- CsCuZnS2 (Cmme): r2SCAN+rVV10 average net Bader charge per Cs atom 0.81 e, average net Bader charge per Cu atom 0.36 e, average net Bader charge per Zn atom 0.91 e, average net Bader charge per S atom -1.04 e
- RbSrYCl6 (P-31c): r2SCAN+rVV10 average net Bader charge per Rb atom 0.88 e, average net Bader charge per Sr atom 1.63 e, average net Bader charge per Y atom 2.19 e, average net Bader charge per Cl atom -0.78 e
- Ba2ZnGeN (P21/m): r2SCAN+rVV10 average net Bader charge per Ba atom 1.30 e, average net Bader charge per Zn atom 0.18 e, average net Bader charge per Ge atom -1.10 e, average net Bader charge per N atom -1.67 e
- Nd6N3S4Cl (Pnma): DFT (r2SCAN) average net Bader charge per Nd atom 1.92 e, average net Bader charge per N atom -1.74 e, average net Bader charge per S atom -1.35 e, average net Bader charge per Cl atom -0.84 e
- SrSn3Br8 (R-3m): r2SCAN+rVV10 average net Bader charge per Sr atom 1.58 e, average net Bader charge per Sn atom 1.19 e, average net Bader charge per Br atom -0.64 e
- ZnGeF6 (Fm-3m): DFT (r2SCAN) average net Bader charge per Zn atom 1.61 e, average net Bader charge per Ge atom 2.85 e, average net Bader charge per F atom -0.74 e
- K3Na3GeI8 (R-3m): r2SCAN+rVV10 average net Bader charge per K atom 0.82 e, average net Bader charge per Na atom 0.87 e, average net Bader charge per Ge atom 0.79 e, average net Bader charge per I atom -0.73 e
- MnTi3S6 (P-31c): DFT (r2SCAN) average net Bader charge per Mn atom 1.27 e, average net Bader charge per Ti atom 1.77 e, average net Bader charge per S atom -1.09 e
- HfZr2Ni2Pd2As4 (Pm): DFT (r2SCAN) average net Bader charge per Hf atom 1.76 e, average net Bader charge per Zr atom 1.63 e, average net Bader charge per Ni atom -0.21 e, average net Bader charge per Pd atom -0.48 e, average net Bader charge per As atom -0.91 e
- Sc6NiRu2 (Fmmm): DFT (r2SCAN) average net Bader charge per Sc atom 1.23 e, average net Bader charge per Ni atom -2.06 e, average net Bader charge per Ru atom -2.66 e
- Li2(OH)At (Pnma): DFT (r2SCAN) average net Bader charge per Li atom 0.89 e, average net Bader charge per O atom -1.49 e, average net Bader charge per H atom 0.55 e, average net Bader charge per At atom -0.85 e
- LaPd2Sn (Pnma): DFT (r2SCAN) average net Bader charge per La atom 1.57 e, average net Bader charge per Pd atom -0.84 e, average net Bader charge per Sn atom 0.11 e
- BaAu2Sn (R-3m): DFT (r2SCAN) average net Bader charge per Ba atom 1.38 e, average net Bader charge per Au atom -0.83 e, average net Bader charge per Sn atom 0.29 e
- Hf5Rh6Au (Immm): DFT (r2SCAN) average net Bader charge per Hf atom 1.71 e, average net Bader charge per Rh atom -1.29 e, average net Bader charge per Au atom -0.80 e
- KCuPuBr6 (C2/c): r2SCAN+U+rVV10 average net Bader charge per K atom 0.85 e, average net Bader charge per Cu atom 0.69 e, average net Bader charge per Pu atom 2.05 e, average net Bader charge per Br atom -0.60 e
- YSiB (P-6m2): DFT (r2SCAN) average net Bader charge per Y atom 1.53 e, average net Bader charge per Si atom 0.60 e, average net Bader charge per B atom -2.13 e
- GeIrTe4 (C2/m): r2SCAN+rVV10 average net Bader charge per Ge atom 0.36 e, average net Bader charge per Ir atom -0.36 e, average net Bader charge per Te atom 0.00 e
- HfTi2Ni3PdAs4 (Pm): DFT (r2SCAN) average net Bader charge per Hf atom 1.71 e, average net Bader charge per Ti atom 1.43 e, average net Bader charge per Ni atom -0.15 e, average net Bader charge per Pd atom -0.60 e, average net Bader charge per As atom -0.88 e
- Zr6Zn2In (Immm): DFT (r2SCAN) average net Bader charge per Zr atom 0.78 e, average net Bader charge per Zn atom -1.60 e, average net Bader charge per In atom -1.44 e
- TlW2MoO8 (P-3m1): r2SCAN+U average net Bader charge per Tl atom 0.87 e, average net Bader charge per W atom 3.01 e, average net Bader charge per Mo atom 2.17 e, average net Bader charge per O atom -1.13 e
- Mg2SnI6 (C2/m): r2SCAN+rVV10 average net Bader charge per Mg atom 1.68 e, average net Bader charge per Sn atom 0.96 e, average net Bader charge per I atom -0.72 e
- Na3PaZr2Se6 (P-1): DFT (r2SCAN) average net Bader charge per Na atom 0.86 e, average net Bader charge per Pa atom 1.96 e, average net Bader charge per Zr atom 1.74 e, average net Bader charge per Se atom -1.34 e
- Rb3BiBr6 (Pnma): r2SCAN+rVV10 average net Bader charge per Rb atom 0.86 e, average net Bader charge per Bi atom 1.52 e, average net Bader charge per Br atom -0.68 e
- Ti3GeC (Cmcm): DFT (r2SCAN) average net Bader charge per Ti atom 1.30 e, average net Bader charge per Ge atom -1.74 e, average net Bader charge per C atom -2.16 e